Simulation summary

AgGaSe2 (101)/AgInS2 (101) was studied in r2SCAN+rVV10 with dielectric-dependent hybrid r2SCAN band edges (remark: not checked against measurements), where its VBO (AgGaSe2 relative to AgInS2) equals 0.38 eV and its CBO (AgGaSe2 relative to AgInS2) equals 0.22 eV. Within r2SCAN+rVV10 with HSE06 band edges, CoAl2O4 (111)/WSe2 (0001) is found to have a VBO (CoAl2O4 relative to WSe2) of -1.72 eV and a CBO (CoAl2O4 relative to WSe2) of 1.95 eV. Within r2SCAN+rVV10 with HSE06 band edges, MoSe2 (0001)/Cu2O (111) is found to have a VBO (MoSe2 relative to Cu2O) of -0.09 eV and a CBO (MoSe2 relative to Cu2O) of -0.65 eV. Na3Sb (10-10)/Mg2SiO4 (010) was studied in r2SCAN+rVV10 with HSE06 band edges, where its VBO (Na3Sb relative to Mg2SiO4) equals 4.25 eV and its CBO (Na3Sb relative to Mg2SiO4) equals -1.64 eV. Within r2SCAN+rVV10 with HSE06 band edges, cubic CdSe (110)/Dy2O2Te (103) (remark: 4f levels left out) is found to have a VBO (CdSe relative to Dy2O2Te) of -0.748 eV and a CBO (CdSe relative to Dy2O2Te) of -1.03 eV. Within r2SCAN+rVV10 with HSE06 band edges, orthorhombic BaTiO3 (010)/KTbS2 (10-14) (remark: 4f levels left out) is found to have a VBO (BaTiO3 relative to KTbS2) of -2.07 eV and a CBO (BaTiO3 relative to KTbS2) of -1.69 eV. MnSe (100)/BaO (100) was studied in r2SCAN+rVV10 with HSE06 band edges, where its VBO (MnSe relative to BaO) equals 2.58 eV and its CBO (MnSe relative to BaO) equals 1.55 eV. Within r2SCAN+rVV10 with HSE06 band edges, I-42m Ag2BaGeS4(100) on Fm-3m CeO2(111) is found to have a VBO (Ag2BaGeS4 relative to CeO2) of 2.18 eV and a CBO (Ag2BaGeS4 relative to CeO2) of 0.33 eV. Y2Ti2O7 (100)/Sc2O3 (100) was studied in r2SCAN+rVV10 with HSE06 band edges, where its VBO (Y2Ti2O7 relative to Sc2O3) equals 0.712 eV and its CBO (Y2Ti2O7 relative to Sc2O3) equals -0.472 eV. Within r2SCAN+rVV10 with HSE06 band edges, BP (110)/Cu2GeSe3 (010) is found to have a VBO (BP relative to Cu2GeSe3) of -0.25 eV and a CBO (BP relative to Cu2GeSe3) of 1.22 eV. Within r2SCAN+rVV10 with HSE06 band edges, InAs (110)/CuGaSe2 (101) is found to have a VBO (InAs relative to CuGaSe2) of 0.249 eV and a CBO (InAs relative to CuGaSe2) of -0.824 eV. Within r2SCAN+rVV10 with HSE06 band edges, Fm-3m CaSe(100) on P4mm BaTiO3(110) is found to have a VBO (CaSe relative to BaTiO3) of 2.45 eV and a CBO (CaSe relative to BaTiO3) of 2.01 eV. Within r2SCAN+rVV10 with HSE06 band edges, Y2SiO5 (20-1)/InGaSb2 (100) [zincblende (110)] is found to have a VBO (Y2SiO5 relative to InGaSb2) of -3.94 eV and a CBO (Y2SiO5 relative to InGaSb2) of 2.51 eV. Within r2SCAN+rVV10 with HSE06 band edges, NiBr2 (0001)/Se (10-10) is found to have a VBO (NiBr2 relative to Se) of -1.79 eV and a CBO (NiBr2 relative to Se) of -0.08 eV. Within r2SCAN+rVV10 with dielectric-dependent hybrid r2SCAN band edges, Ga2AsP (100) [zincblende (110)]/AlP (110) (remark: not checked against measurements) is found to have a VBO (Ga2AsP relative to AlP) of 1.08 eV and a CBO (Ga2AsP relative to AlP) of 0.38 eV. Ag2O (110)/Sc2O3 (110) was studied in r2SCAN+rVV10 with HSE06 band edges, where its VBO (Ag2O relative to Sc2O3) equals 0.881 eV and its CBO (Ag2O relative to Sc2O3) equals -3.77 eV.